Simulation summary

## Sc7Pt2Te2 (Imm2)
r²SCAN+rVV10 results
volume of the unit cell (22 atoms): 488.6 Å³